We ran DFT-r2SCAN on tetragonal Rh5Sc3Si2 (P4/mbm, No. 127) and found that its nearest-neighbour bond length d(Rh–Si) is 2.35 angstrom, its nearest-neighbour bond length d(Sc–Si) is 2.72 angstrom and its nearest-neighbour bond length d(Sc–Rh) is 2.75 angstrom.
When triclinic Ag3Al2Zn2 (P-1, No. 2) is calculated with DFT-r2SCAN, the elastic stiffness constant C24 is 19.0 GPa, the elastic stiffness constant C25 is 0.2 GPa, the elastic stiffness constant C26 is -1.6 GPa, the elastic stiffness constant C34 is -7.3 GPa, the elastic stiffness constant C35 is 0.6 GPa and the elastic stiffness constant C36 is -0.9 GPa.